Simulation summary

r2SCAN+rVV10 gives PbSr5Te6 in C2/m an EFG Vzz (Pb) of -0.10 ×10²¹ V/m² and a (Vxx − Vyy)/Vzz at the Pb site of 0.99.